r²SCAN+rVV10 with HSE06 band edges gives a Li_{Hg} center in ZnHgMg₂Se₄ (space group I4̄2m, tetragonal) (in the growth that favours it most) (remark: further charges may be stable) an E_form (EF at midgap) of 0.34 eV. r²SCAN with HSE06 band edges predicts that Sr on Cs's site in CsBF4 (space group Pnma) (in the growth that favours it most) (remark: further charges may be stable) has an E_form (EF at midgap) of -0.68 eV. r²SCAN+rVV10 with HSE06 band edges predicts that N on S's site in Hf2TiS6 (space group C2/m) (site 4i at 0.03 0 0.29, in the growth that favours it most) has an E_form (EF at midgap) of 1.15 eV. r²SCAN with HSE06 band edges predicts that C on P's site in Zn2SnSiP4 (space group I-4) (in the growth that favours it most) has an E_form (EF at midgap) of 1.94 eV.